r2SCAN with HSE06 band edges gives Cl on O's site in cristobalite-type BPO4 (I-4) a zero phonon line (hole capture at charge -1) of 5.27 eV, a relaxation energy (hole capture at charge -1) of 1.42 eV, a mean phonon energy (hole capture at charge -1) of 96 meV, a classical barrier to nonradiative capture (hole capture at charge -1) of 2.61 eV, an emission peak if radiative (hole capture at charge -1) of 3.85 eV and an emission width at 300 K (hole capture at charge -1) of 0.89 eV.

HSE06 + SOC predicts that electrons in β-AuSe (C2/m) has a highest power factor over relaxation time (300 K) of 8.8 ×10¹⁰ W/(m K² s), a highest power factor over relaxation time (600 K) of 21 ×10¹⁰ W/(m K² s) and a highest power factor over relaxation time (900 K) of 35 ×10¹⁰ W/(m K² s).

r2SCAN meta-GGA predicts that Rb2BiMoO4(PO4) (Ibca, orthorhombic) has a vibrational free energy (50 K) of 66 meV/atom, a vibrational free energy (100 K) of 62 meV/atom, a vibrational free energy (200 K) of 46 meV/atom, a vibrational free energy (298 K) of 23 meV/atom, a vibrational free energy (600 K) of -86 meV/atom and a vibrational free energy (1000 K) of -284 meV/atom.

HSE06 hybrid DFT gives Au2GaAlSe4 (I-4, tetragonal) a calculated band gap of 0.7 eV.

r2SCAN meta-GGA gives Ca3Pt4Si2 (C2/m) an interband ε2 (0.5 eV) of 62, an interband ε2 (0.75 eV) of 51, an interband ε2 (1 eV) of 46, an interband ε2 (1.25 eV) of 28, an interband ε2 (1.5 eV) of 19 and an interband ε2 (2 eV) of 12.

r2SCAN+rVV10 and r2SCAN gives Ba3Ag2Te4 (C2/m, monoclinic) a strongest infrared line of 96 cm-1, a strongest infrared line's intensity of 258 km/mol, a total infrared intensity of 1147 km/mol and a highest polar longitudinal frequency of 150 cm-1.

r2SCAN+rVV10 predicts that Se2S (C2, monoclinic) has a shear modulus of 10.1 GPa, a Young's modulus of 25.9 GPa, a Poisson ratio of 0.28, a density of 4.04 g/cm³, a hydrostatic bulk modulus of 13.4 GPa and a universal anisotropy index of 9.0.

r2SCAN meta-GGA gives interfacial N on Si lattice sites at the Al(001)/Si(001) contact (incorporated dose: 1.69x10^14 at/cm2) (remark: another sort of site lies lower; a lone dopant may differ; an idealized interface; this method failed its lab check) an electron barrier of 0.43 eV and a hole barrier of 0.35 eV.